First-principles data

Formula & Symmetry & System & Theory & Remark & Result \\
\hline
tetraarsenic triselenide & R-3m & under 1.5 GPa & DFT-LDA & - & wavenumber of the lowest-lying optical phonon at the Brillouin zone centre (negative if imaginary) 50.39 cm-1 \\
AlP (100) on BaSiO$_{3}$ (001) & - & - & r2SCAN+rVV10 & - & work per unit area to separate the interface into two free surfaces 1.29 J/m2; shortest interfacial contact distance 1.77 Å; interfacial dipole shift 3.21 eV \\
CuPt-ordered GaAlAs$_{2}$ & R3m & - & DFT (r2SCAN) & - & gravimetric heat capacity at constant volume (298 K) 0.366 J/(g K) \\
ZrTi$_{2}$Pd$_{5}$ & P4mm & - & hybrid DFT (HSE06) & doubtful: it includes the strain energy of another functional's geometry & total energy with respect to the Imm2-ordered phase 11.23 meV atom⁻¹ \\